compound; space group; theory; result
Sc2Al3Ge; R-3m; r2SCAN; volume of the unit cell (hexagonal axes, 18 atoms) 317.1 Å³
Ta-Mo-Co compound Ta5Mo4Co; P4/mmm, No. 123; r2SCAN; unit cell volume (10 atoms) 162.4 Å³
westerveldite (iron arsenide); -; PBE; "unit-cell volume 108.3 Å³; number of formula units Z 4"
W3SiO8; C222, No. 21; SOGGA11; "cell volume (Z = 2) 257.6 Å³; volume per atom 10.73 Å³"
HfZrN2 (hafnium zirconium nitride); P-1, No. 2; PBE; conventional cell volume (8 atoms) 95.18 Å³
CsGaH4 (cesium gallium hydride); F-43m, No. 216; r2SCAN; volume of the conventional unit cell (24 atoms) 491.3 Å³
PtS; P42/mmc; r2SCAN+rVV10; "unit cell volume (Z = 2) 73.80 Å³; volume per atom 18.45 Å³"
Ba3SbI3; Pmmm, No. 47; r2SCAN+rVV10; volume of the conventional unit cell (7 atoms) 340.6 Å³